Cs2Te2 [Pbam, no. 55], substitutional N impurity at the Te site by r2SCAN+rVV10 with HSE06 band edges => transition level above valence band (+1/0) 0.36 eV, transition level below conduction band (+1/0) 1.47 eV, transition level above valence band (0/-1) 1.22 eV, transition level below conduction band (0/-1) 0.61 eV
m-hafnia, substitutional C impurity at the O site neighboring a substitutional Si impurity at the Hf site by PBE0 => transition level above valence band (+4/+3) 2.94 eV, transition level above valence band (+3/+2) 3.05 eV, transition level above valence band (+2/-2) 3.81 eV
rocksalt lead(II) sulfide, Mo at an interstitial site by r2SCAN+rVV10 with HSE06 band edges (remark: further charges may be stable) => transition level above valence band (+4/+3) 0.47 eV, transition level below conduction band (+4/+3) 0.34 eV, transition level above valence band (+3/+2) 0.63 eV, transition level below conduction band (+3/+2) 0.18 eV
wurtzite gallium nitride [P63mc, no. 186], substitutional Li impurity at the Ga site neighboring a substitutional Mg impurity at the Ga site by DFT-HSE06 => transition level above valence band (-1/-2) 1.00 eV, transition level below conduction band (-1/-2) 2.20 eV, transition level above valence band (-2/-3) 1.97 eV, transition level below conduction band (-2/-3) 1.22 eV